LuAlO<sub>3</sub> (R3c, no. 161) / r²SCAN / unit cell volume (hexagonal axes): 300.3 Å³ / number of formula units Z: 6 / volume per atom: 10.01 Å³
K<sub>3</sub>Ag<sub>2</sub> (C2/c, no. 15) / revTPSS / unit cell volume (20 atoms): 767.0 Å³ / volume per atom: 38.35 Å³
MgCdZn<sub>2</sub>TeS<sub>3</sub> (Cm, no. 8) / optPBE-vdW / unit cell volume: 396.4 Å³ / number of formula units Z: 2
In2PSb (R3m) / GGA-PBEsol / unit cell volume (hexagonal axes, 12 atoms): 355.2 Å³